1. Lu$_3$O$_2$F$_5$ (space group Pnma): r2SCAN+SOC E$_g$ (r2SCAN+SOC) 5.95 eV
2. Fe$_3$Si (space group Pm$\bar{3}$n): PBEsol+DMFT at 600 K with a fixed double counting magnetic-ion share of the DMFT DOS at the gap edge where that share is smaller (0 if gapless or if a wide band sets the gap) 0.00 %